Computed values

Task: estimate the r2SCAN+rVV10 result for P-3m1 Ca(OH)2(0001) on Fm-3m Rh(111) (remark: this method missed its lab check).
Answer: out-of-plane high-frequency dielectric constant of the film 2.49

Q: What does r2SCAN+rVV10 give for Fm-3m Pt(110) with a Fm-3m SrF2(110) overlayer (remark: this method missed its lab check)?
A: The out-of-plane high-frequency dielectric constant of the film is 2.18.